r²SCAN+rVV10 gives RuAg3Cl8 in C222, #21 a convex hull distance ΔE_hull of 18 meV per atom, an E_coh of 2.92 eV atom⁻¹, a DOS at the Fermi level of 0.40 per eV per atom, a γ_bare of 11.4 mJ/(mol K²) and a mass density of 4.09 g/cm³. DFT-r2SCAN gives Pt2SnSi2 in P63/mmc a convex hull distance ΔE_hull of 0.0 meV per atom, an E_coh of 5.37 eV atom⁻¹, a DOS at the Fermi level of 0.27 per eV per atom, a γ_bare of 3.15 mJ/(mol K²), a mass density of 10.64 g/cm³ and a ΔHf (incl. SOC) of -0.564 eV atom⁻¹. DFT-r2SCAN predicts that W8Nb2Ta in C2/m, #12 has a convex hull distance ΔE_hull of 13 meV per atom, an E_coh of 7.75 eV atom⁻¹, a DOS at the Fermi level of 0.37 per eV per atom, a γ_bare of 9.6 mJ/(mol K²), a mass density of 16.95 g/cm³ and a ΔHf (incl. SOC) of -0.057 eV atom⁻¹. DFT-r2SCAN gives GaCu2CaS4 in I-42m, #121 a convex hull distance ΔE_hull of 97 meV per atom, an E_coh of 4.02 eV atom⁻¹, a DOS at the Fermi level of 0.31 per eV per atom, a γ_bare of 5.92 mJ/(mol K²) and a mass density of 4.03 g/cm³. DFT-r2SCAN gives YPt2Ga2 in P4/nmm a convex hull distance ΔE_hull of 5 meV per atom, an E_coh of 5.28 eV atom⁻¹, a DOS at the Fermi level of 0.48 per eV per atom, a γ_bare of 5.70 mJ/(mol K²), a mass density of 11.26 g/cm³ and a ΔHf (incl. SOC) of -1.033 eV atom⁻¹. DFT-r2SCAN gives Ta4Cu3 in P6/mmm a convex hull distance ΔE_hull of 25 meV per atom, an E_coh of 6.20 eV atom⁻¹, a DOS at the Fermi level of 0.68 per eV per atom, a γ_bare of 11.20 mJ/(mol K²), a mass density of 14.33 g/cm³ and a ΔHf (incl. SOC) of 0.020 eV atom⁻¹. DFT-r2SCAN predicts that Pd2MnMg in I4/mmm, #139 has a convex hull distance ΔE_hull of 30 meV per atom, an E_coh of 3.89 eV atom⁻¹, a DOS at the Fermi level of 0.27 per eV per atom, a γ_bare of 2.56 mJ/(mol K²) and a mass density of 7.95 g/cm³. DFT-r2SCAN gives Au12Ag6Pt in R-3, #148 a convex hull distance ΔE_hull of 22 meV per atom, an E_coh of 3.41 eV atom⁻¹, a DOS at the Fermi level of 0.29 per eV per atom, a γ_bare of 13.1 mJ/(mol K²), a mass density of 16.2 g/cm³ and a ΔHf (incl. SOC) of -0.039 eV atom⁻¹. DFT-r2SCAN gives Ir3Nb2Zr3 in P63/mcm, #193 a convex hull distance ΔE_hull of 0.0 meV per atom, an E_coh of 7.18 eV atom⁻¹, a DOS at the Fermi level of 0.85 per eV per atom, a γ_bare of 15.92 mJ/(mol K²), a mass density of 11.67 g/cm³ and a ΔHf (incl. SOC) of -0.770 eV atom⁻¹. DFT-r2SCAN predicts that Ru5V4Hf in P4/mmm, #123 has a convex hull distance ΔE_hull of 68 meV per atom, an E_coh of 6.02 eV atom⁻¹, a DOS at the Fermi level of 0.92 per eV per atom, a γ_bare of 21.6 mJ/(mol K²), a mass density of 10.43 g/cm³ and a ΔHf (incl. SOC) of -0.368 eV atom⁻¹. DFT-r2SCAN gives ZrTiCu2Sn4 in P4mm a convex hull distance ΔE_hull of 38 meV per atom, an E_coh of 4.12 eV atom⁻¹, a DOS at the Fermi level of 0.57 per eV per atom, a γ_bare of 10.72 mJ/(mol K²), a mass density of 7.95 g/cm³ and a ΔHf (incl. SOC) of -0.221 eV atom⁻¹. DFT-r2SCAN predicts that LaNi3ZnAl in P2/m has a convex hull distance ΔE_hull of 56 meV per atom, an E_coh of 4.23 eV atom⁻¹, a DOS at the Fermi level of 0.66 per eV per atom, a γ_bare of 9.36 mJ/(mol K²) and a mass density of 7.26 g/cm³.